Computed values

Sb3AsS6 (P21/m) by r2SCAN+rVV10 shifted to the HSE06 gap -> refractive index (589 nm, 16° from c) 3.18, index of refraction at 589 nm along a principal axis tilted 28° from a 4.12, n (E ∥ b, λ = 589 nm) 4.19
2H-silver gallate by r2SCAN shifted to the HSE06 gap -> n_⊥c (λ = 589 nm) 2.35, refractive index for 589 nm light polarised parallel to the c-axis 2.23
Cs2AgVSe4 (Fddd) by r2SCAN+rVV10 shifted to the HSE06 gap -> refractive index n_a at 589 nm 2.80, n (E ∥ b, λ = 589 nm) 2.67, refractive index for 589 nm light polarised parallel to the c-axis 2.62
C18H20N2 (P2_1/c) by r2SCAN+rVV10 shifted to the HSE06 gap -> refractive index (589 nm, 34° from c) 1.67, n (E ∥ b, λ = 589 nm) 1.81, index of refraction at 589 nm along a principal axis tilted 50° from a 2.02
C10H18AuClCuN4O4 (C222_1) by r2SCAN+rVV10 shifted to the HSE06 gap -> refractive index n_a at 589 nm 1.58, n (E ∥ b, λ = 589 nm) 1.70, refractive index for 589 nm light polarised parallel to the c-axis 1.65
K2TcBr4Cl2 (C2/m) by r2SCAN+rVV10 shifted to the HSE06 gap -> index of refraction at 589 nm along a principal axis tilted 48° from a 2.06, refractive index (589 nm, 16° from c) 2.19, refractive index at 589 nm in a direction 12° from the b axis 2.21
MnBPO4(OH)2 (P3121) by r2SCAN+U shifted to the HSE06 gap -> n_⊥c (λ = 589 nm) 1.62, refractive index for 589 nm light polarised parallel to the c-axis 1.64
LiAgPuCl6 (P-31c) by r2SCAN+rVV10 shifted to the HSE06 gap -> n_⊥c (λ = 589 nm) 2.26, refractive index for 589 nm light polarised parallel to the c-axis 2.31
Sr3BiRhO6 (R-3c) by r2SCAN shifted to the HSE06 gap with spin–orbit coupling -> n_⊥c (λ = 589 nm) 2.34, refractive index for 589 nm light polarised parallel to the c-axis 2.67
Na2Fe(SO4)F3 (P2_1/m) by r2SCAN+U shifted to the HSE06 gap -> index of refraction at 589 nm along a principal axis tilted 34° from a 1.57, n (E ∥ b, λ = 589 nm) 1.58, refractive index (589 nm, 14° from c) 1.65
LiMnVO4 (Cmcm) by r2SCAN+U shifted to the HSE06 gap -> refractive index n_a at 589 nm 2.17, n (E ∥ b, λ = 589 nm) 2.23, refractive index for 589 nm light polarised parallel to the c-axis 2.13
Cs3RbAu2Bi2 (Pm) by r2SCAN+rVV10 shifted to the HSE06 gap -> index of refraction at 589 nm along a principal axis tilted 25° from a 2.78, n (E ∥ b, λ = 589 nm) 4.30, refractive index (589 nm, 46° from c) 4.45
SrIn4S7 (Pmmn) by r2SCAN+rVV10 shifted to the HSE06 gap -> refractive index n_a at 589 nm 2.60, n (E ∥ b, λ = 589 nm) 2.63, refractive index for 589 nm light polarised parallel to the c-axis 2.53
K2InMoF6 (Pmmn) by r2SCAN+U shifted to the HSE06 gap -> refractive index n_a at 589 nm 1.70, n (E ∥ b, λ = 589 nm) 1.67, refractive index for 589 nm light polarised parallel to the c-axis 1.61
C18H28Br2 (P-1) by r2SCAN+rVV10 shifted to the HSE06 gap -> refractive index at 589 nm in a direction 19° from the b axis 1.61, index of refraction at 589 nm along a principal axis tilted 42° from a 1.75, refractive index (589 nm, 15° from c) 1.86
NaTlPdF6 (P4_2nm) by r2SCAN shifted to the HSE06 gap -> n_⊥c (λ = 589 nm) 1.67, refractive index for 589 nm light polarised parallel to the c-axis 1.69
BaMnB2O5 (P2_1/c) by r2SCAN+U shifted to the HSE06 gap -> refractive index (589 nm, 34° from c) 1.71, n (E ∥ b, λ = 589 nm) 1.73, index of refraction at 589 nm along a principal axis tilted 37° from a 1.75
MnSb4Se7 (Cm) by r2SCAN+rVV10 shifted to the HSE06 gap -> refractive index (589 nm, 32° from c) 4.11, n (E ∥ b, λ = 589 nm) 4.81, index of refraction at 589 nm along a principal axis tilted 19° from a 4.82
FrTl4Cl5 (Immm) by r2SCAN+rVV10 shifted to the HSE06 gap -> refractive index n_a at 589 nm 2.05, n (E ∥ b, λ = 589 nm) 2.03, refractive index for 589 nm light polarised parallel to the c-axis 2.04
SrPb2Se3 (Immm) by r2SCAN+rVV10 shifted to the HSE06 gap -> refractive index n_a at 589 nm 3.74, n (E ∥ b, λ = 589 nm) 5.14, refractive index for 589 nm light polarised parallel to the c-axis 3.72
Sr3NiGe2O8 (P-3m1) by r2SCAN+U shifted to the HSE06 gap -> n_⊥c (λ = 589 nm) 1.83, refractive index for 589 nm light polarised parallel to the c-axis 1.89
B2AsP (P-4m2) by r2SCAN shifted to the HSE06 gap -> n_⊥c (λ = 589 nm) 3.07, refractive index for 589 nm light polarised parallel to the c-axis 3.08
GeOSe (P21/c) by r2SCAN+rVV10 shifted to the HSE06 gap -> n (E ∥ b, λ = 589 nm) 1.95, refractive index n for 589 nm light polarised nearly normal to the b–c plane 2.20, refractive index (589 nm, 3° from c) 2.59
FrTaB2O6 (Pmn2_1) by r2SCAN shifted to the HSE06 gap -> refractive index n_a at 589 nm 1.80, n (E ∥ b, λ = 589 nm) 1.83, refractive index for 589 nm light polarised parallel to the c-axis 1.81